LaPdGa2Ge [Imm2]
functional: r²SCAN
energy above the convex hull: 13 meV atom⁻¹
cohesive energy per atom: 4.29 eV/atom
DOS at E$_F$: 0.24 per eV per atom
γ$_{bare}$: 2.80 mJ/(mol K²)
density: 7.76 g cm⁻³

Ba$_2$AgAu$_4$Ga$_3$ [P$\bar{4}$m2, No. 115]
functional: r²SCAN
energy above the convex hull: 21 meV atom⁻¹
cohesive energy per atom: 3.49 eV/atom
DOS at E$_F$: 0.48 per eV per atom
γ$_{bare}$: 11.2 mJ/(mol K²)
density: 9.83 g cm⁻³
ΔH$_f$ (incl. SOC): -0.581 eV/atom

CdPbP2 [I-42d]
functional: r²SCAN
min. optical phonon freq. at Γ (imag. as negative): 50.18 cm⁻¹
direction-averaged CLTE at room temperature: 5.463 10⁻⁶/K
heat-capacity-weighted average of the mode Grüneisen parameters at room temperature: 0.651
Cp (300 K): 92.40 J/(mol K)
absolute entropy at 298.15 K: 145.24 J/(mol K)

Gd$_5$Ru$_2$O$_{12}$ [C2/m, No. 12]
functional: r²SCAN
heat capacity at 50 K and constant volume: 61 J/(mol K)
heat capacity at 100 K and constant volume: 158 J/(mol K)
heat capacity at 200 K and constant volume: 304 J/(mol K)
heat capacity at 298 K and constant volume: 376 J/(mol K)
heat capacity at 600 K and constant volume: 445 J/(mol K)
heat capacity at 1000 K and constant volume: 464 J/(mol K)

Cu$_3$NbTeSe$_3$ [R3m, No. 160]
functional: r²SCAN
heat capacity at 50 K and constant volume: 68.8 J/(mol K)
heat capacity at 100 K and constant volume: 135.2 J/(mol K)
heat capacity at 200 K and constant volume: 177.6 J/(mol K)
heat capacity at 298 K and constant volume: 188.8 J/(mol K)
heat capacity at 600 K and constant volume: 196.8 J/(mol K)
heat capacity at 1000 K and constant volume: 198.4 J/(mol K)

L12 Pt$_3$Ag [Pm$\bar{3}$m, No. 221]
functional: r²SCAN
energy above the convex hull: 44 meV atom⁻¹
cohesive energy per atom: 4.97 eV/atom
DOS at E$_F$: 0.81 per eV per atom
γ$_{bare}$: 7.60 mJ/(mol K²)
density: 18.42 g cm⁻³
ΔH$_f$ (incl. SOC): 0.022 eV/atom

Zr$_3$Pd$_5$ [P4/mmm, No. 123]
functional: r²SCAN
energy above the convex hull: 11 meV atom⁻¹
cohesive energy per atom: 5.46 eV/atom
DOS at E$_F$: 0.46 per eV per atom
γ$_{bare}$: 8.72 mJ/(mol K²)
density: 9.53 g cm⁻³

SrB$_2$C$_2$ [I4/mcm, No. 140]
functional: GGA-PBEsol
min. optical phonon freq. at Γ (imag. as negative): 143.5 cm⁻¹
direction-averaged CLTE at room temperature: 6.150 10⁻⁶/K
heat-capacity-weighted average of the mode Grüneisen parameters at room temperature: 1.027
Cp (300 K): 70.85 J/(mol K)
absolute entropy at 298.15 K: 63.90 J/(mol K)

amorphous 30.7Al$_2$O$_3$·45.8SiO$_2$·23.5BaO
functional: r2SCAN+rVV10
remark: a learned potential made the glass
S$_{vib}$(300 K): 2.02 k_B per atom
ZPVE: 89.5 meV atom⁻¹

C14 TaFe$_2$
functional: r²SCAN
phonon entropy S$_{ph}$(50 K): 6.9 J/(mol K)
phonon entropy S$_{ph}$(100 K): 26.7 J/(mol K)
phonon entropy S$_{ph}$(200 K): 63.3 J/(mol K)
phonon entropy S$_{ph}$(298 K): 89.7 J/(mol K)
phonon entropy S$_{ph}$(600 K): 139.8 J/(mol K)
phonon entropy S$_{ph}$(1000 K): 177.6 J/(mol K)
measured: standard entropy = 106.7 J/(mol K) (hexagonal, 298 K)

La3RuIn [P63/mmc]
functional: r2SCAN, harmonic
ratio of the frequencies just above and just below the lowest phonon gap in r2SCAN (1 for a gapless spectrum): 1
zero-point energy (r2SCAN): 15.3 meV atom⁻¹
r2SCAN vibrational entropy at 298 K: 251.0 J/(mol K)

CaBe2Ge2-type CeIr$_2$Si$_2$
functional: r²SCAN
energy above the convex hull: 0.0 meV atom⁻¹
cohesive energy per atom: 6.64 eV/atom
DOS at E$_F$: 0.62 per eV per atom
γ$_{bare}$: 7.30 mJ/(mol K²)
density: 11.32 g cm⁻³
ΔH$_f$ (incl. SOC): -1.122 eV/atom
measured: CeIr2Si2 (phase not stated): Sommerfeld coefficient = 60 mJ/(mol K²)

PtRh [R$\bar{3}$m, No. 166]
functional: PBEsol+DMFT
linear specific heat coefficient γ: 9.434 mJ/(mol K²)

(001)-oriented VW surface [P4/nmm, No. 129], thickness t = 12.2 Å
functional: PBEsol+DMFT
linear specific heat coefficient γ: 7.340 mJ/(mol K²)

Au$_2$TiAl [Fm$\bar{3}$m, No. 225]
functional: PBEsol+DMFT
linear specific heat coefficient γ: 5.792 mJ/(mol K²)

Er$_3$Al$_2$ [P4$_2$/mnm, No. 136]
functional: r²SCAN
phonon entropy S$_{ph}$(50 K): 31.0 J/(mol K)
phonon entropy S$_{ph}$(100 K): 79.5 J/(mol K)
phonon entropy S$_{ph}$(200 K): 150.0 J/(mol K)
phonon entropy S$_{ph}$(298 K): 196.5 J/(mol K)
phonon entropy S$_{ph}$(600 K): 281.5 J/(mol K)
phonon entropy S$_{ph}$(1000 K): 344.5 J/(mol K)

CaOsFeP$_2$ [I$\bar{4}$m2, No. 119]
functional: PBEsol+DMFT
linear specific heat coefficient γ: 5.420 mJ/(mol K²)

Y$_4$Ga$_2$O$_9$ [P2$_1$/c, No. 14]
functional: r²SCAN
phonon entropy S$_{ph}$(50 K): 16 J/(mol K)
phonon entropy S$_{ph}$(100 K): 74 J/(mol K)
phonon entropy S$_{ph}$(200 K): 200 J/(mol K)
phonon entropy S$_{ph}$(298 K): 306 J/(mol K)
phonon entropy S$_{ph}$(600 K): 532 J/(mol K)
phonon entropy S$_{ph}$(1000 K): 716 J/(mol K)

V$_3$MoB$_4$ [Pmm2, No. 25]
functional: r²SCAN
energy above the convex hull: 0.0 meV atom⁻¹
cohesive energy per atom: 6.38 eV/atom
DOS at E$_F$: 0.38 per eV per atom
γ$_{bare}$: 7.12 mJ/(mol K²)
density: 6.51 g cm⁻³

Ta$_2$Ti$_2$CN$_3$ [P3m1, No. 156]
functional: PBEsol+DMFT
linear specific heat coefficient γ: 18.640 mJ/(mol K²)

Ni$_2$Mn$_3$O$_8$ [C2/m, No. 12]
functional: r2SCAN+U
phonon entropy S$_{ph}$(50 K): 5 J/(mol K)
phonon entropy S$_{ph}$(100 K): 31 J/(mol K)
phonon entropy S$_{ph}$(200 K): 110 J/(mol K)
phonon entropy S$_{ph}$(298 K): 190 J/(mol K)
phonon entropy S$_{ph}$(600 K): 377 J/(mol K)
phonon entropy S$_{ph}$(1000 K): 533 J/(mol K)

rocksalt YSb [Fm$\bar{3}$m, No. 225]
functional: r2SCAN, quasi-harmonic to first order, at constant pressure, with the electrons' part, if any
heat capacity at constant pressure at room temperature (r2SCAN): 49.2 J/(mol K)

TaNiAl [Imma], on the lattice of TaAgAl
functional: PBEsol+DMFT
linear specific heat coefficient γ: 11.937 mJ/(mol K²)

ThCr2Si2-type PrNi$_2$As$_2$
functional: r²SCAN
energy above the convex hull: 22 meV atom⁻¹
DOS at E$_F$: 0.39 per eV per atom
γ$_{bare}$: 4.65 mJ/(mol K²)
density: 8.03 g cm⁻³

amorphous Hf51Nb31Y18 oxide
functional: r2SCAN+rVV10
remark: a learned potential made the glass
S$_{vib}$(300 K): 2.41 k_B per atom
ZPVE: 68.3 meV atom⁻¹

monoclinic BiCrO$_3$
functional: r2SCAN+U
phonon entropy S$_{ph}$(50 K): 10.0 J/(mol K)
phonon entropy S$_{ph}$(100 K): 30.5 J/(mol K)
phonon entropy S$_{ph}$(200 K): 72.0 J/(mol K)
phonon entropy S$_{ph}$(298 K): 108.0 J/(mol K)
phonon entropy S$_{ph}$(600 K): 184.5 J/(mol K)
phonon entropy S$_{ph}$(1000 K): 245.5 J/(mol K)

Y$_5$Mg$_4$Ru$_4$ [I4/m, No. 87]
functional: r²SCAN
energy above the convex hull: 45 meV atom⁻¹
cohesive energy per atom: 4.26 eV/atom
DOS at E$_F$: 0.40 per eV per atom
γ$_{bare}$: 12.2 mJ/(mol K²)
density: 5.67 g cm⁻³

ZrTiCrC [P$\bar{6}$m2, No. 187]
functional: PBEsol+DMFT
linear specific heat coefficient γ: 15.696 mJ/(mol K²)

SiO$_2$ [C222$_1$, No. 20], under 4 GPa pressure
functional: GGA-PBEsol
min. optical phonon freq. at Γ (imag. as negative): 55.23 cm⁻¹
direction-averaged CLTE at room temperature: 11.82 10⁻⁶/K
heat-capacity-weighted average of the mode Grüneisen parameters at room temperature: 0.677
Cp (300 K): 44.82 J/(mol K)
absolute entropy at 298.15 K: 44.76 J/(mol K)
measured: SiO2 (amorphous) at ambient pressure: linear thermal expansion coefficient = 0.5 10⁻⁶/K (300 K); SiO2 (phase not stated) at ambient pressure: standard entropy = 43.5 J/(mol K) (298 K); SiO2 (quartz, P3121): Grüneisen parameter = 0.653 (from expansion, bulk sound velocity and Cp at atmospheric pressure); SiO2 (α-quartz, P3121) at ambient pressure: heat capacity = 43.8 J/(mol K) (single crystal, 298 K)

Ni$_{50}$W$_{17}$Ta$_8$B$_{25}$ glass
functional: r²SCAN
remark: a learned potential made the glass
S$_{vib}$(300 K): 3.21 k_B per atom
ZPVE: 49.1 meV atom⁻¹

PuNi3-type ThFe$_3$
functional: r²SCAN
energy above the convex hull: 54 meV atom⁻¹
cohesive energy per atom: 4.93 eV/atom
DOS at E$_F$: 0.91 per eV per atom
γ$_{bare}$: 8.56 mJ/(mol K²)
density: 10.13 g cm⁻³
ΔH$_f$ (incl. SOC): 0.036 eV/atom

Ni$_2$PtB$_3$ [C2/m, No. 12]
functional: PBEsol+DMFT
linear specific heat coefficient γ: 2.232 mJ/(mol K²)